First-principles data

SCAN run on chalcopyrite AgGaSe2 (space group I-42d) finished: volume of the conventional unit cell = 396.5 Å³, number of formula units Z = 4
r2SCAN meta-GGA run on RaCd2As2 (space group P-3m1) finished: conventional cell volume (Z = 1) = 144.3 Å³, volume per atom = 28.86 Å³
DFT (PBEsol) run on In3BP4 (space group Amm2) finished: unit-cell volume = 344.2 Å³, number of formula units Z = 2
PET-OMAD-S (machine-learned potential) run on thortveitite-type Cd2V2O7 finished: unit cell volume = 307.6 Å³, number of atoms in the cell = 22
r2SCAN meta-GGA run on NaV6O15 (space group Cm) finished: unit-cell volume = 522.7 Å³, number of atoms in the cell = 44
DFT (PBE) run on FeSi-type OsSi finished: unit cell volume (Z = 4) = 109.6 Å³
PET-OMAD-S+D3(BJ) (machine-learned potential) run on Cd2PI (space group P3m1) finished: unit cell volume = 117.5 Å³, number of formula units Z = 1
HSE06 hybrid DFT run on Ga2Al4AsSb5 (space group P3m1) finished: cell volume (12 atoms) = 337.3 Å³, volume per atom = 28.11 Å³
r2SCAN meta-GGA run on MgBe2Sc2Ti2O10 (space group P2_1/c) finished: cell volume (Z = 2) = 342.7 Å³, volume per atom = 10.08 Å³
OFR2 run on Hf2WSi2 (space group P4/mbm) finished: cell volume (Z = 2) = 162.9 Å³
r2SCAN meta-GGA run on CaIn2Ge (space group P4/mmm) finished: cell volume V (4 atoms) = 95.32 Å³, volume per atom = 23.83 Å³
DFT (PBE) run on Ba2RuTaO6 (space group Fm-3m) finished: conventional cell volume (Z = 4) = 544.9 Å³
r²SCAN+rVV10 run on Ag2HgSiSe2S2 (space group C2) finished: cell volume V (Z = 2) = 378.1 Å³, volume per atom = 23.63 Å³
SCAN+rVV10 run on ordered Hf0.5Zr0.5Pd (space group Pmmm) finished: unit cell volume (4 atoms) = 71.89 Å³
PBE+U+D3(BJ) run on Zn2TeS (space group P-4m2) finished: conventional cell volume = 94.95 Å³, number of formula units Z = 1
DFT (PBEsol) run on ZrTiO4 (space group Pmn21) finished: unit cell volume (12 atoms) = 224.8 Å³, volume per atom = 18.73 Å³
DFT-LDA run on BN (space group P-6m2) finished: volume of the conventional unit cell (4 atoms) = 34.00 Å³
DFT-LDA run on TiPtS2Se2 (space group P3m1) finished: volume of the conventional unit cell (6 atoms) = 113.4 Å³
rev-vdW-DF2 run on LiAuI4 (space group P2_1/c) finished: cell volume (Z = 2) = 395.6 Å³
HSEsol run on Zr2NbN (space group P63/mmc) finished: unit cell volume = 131.0 Å³, number of atoms in the cell = 8, volume per atom = 16.37 Å³
r²SCAN+rVV10 run on Nb2Se (space group P4/nmm) finished: cell volume V = 114.1 Å³, number of formula units Z = 2
HSE12s run on Cs4H4TeSSe2 (space group Cm) finished: volume of the conventional unit cell = 859.0 Å³, number of formula units Z = 2
DFT-LDA run on Ba2SrPbS4 (space group P2/m) finished: cell volume = 226.8 Å³, number of formula units Z = 1
DFT (PBEsol) run on ScPdPtZn (space group F-43m) finished: unit cell volume (Z = 4) = 247.2 Å³
BEEF-vdW run on YSeH (space group P-6m2) finished: volume of the unit cell = 50.75 Å³, number of formula units Z = 1
PET-MAD-S 1.6 (machine-learned potential) run on ZnSnN2 (space group Ima2) finished: unit cell volume = 270.2 Å³, number of atoms in the cell = 16, volume per atom = 16.89 Å³
r2SCAN meta-GGA run on Y3Cu6Sn5 (space group Immm) finished: cell volume (28 atoms) = 539.8 Å³
DFT (PBEsol) run on Pd3Ni3GeSi5 (space group P4mm) finished: volume of the conventional unit cell (Z = 1) = 155.1 Å³
r²SCAN+D3(BJ)-ATM run on ordered Sn1.5Ge1.5As4 (space group R-3m) finished: unit-cell volume (hexagonal axes) = 1016 Å³, number of atoms in the cell = 42
r2SCAN meta-GGA run on Rb2KF6 (space group Pm) finished: conventional cell volume (9 atoms) = 178.8 Å³
r²SCAN+U run on NaUI6 (space group C2) finished: conventional cell volume = 727.7 Å³, number of atoms in the cell = 16, volume per atom = 45.48 Å³
rVV10 run on ordered PdSi0.5Ge0.5S3 (space group Cm) finished: unit cell volume = 432.5 Å³, number of atoms in the cell = 20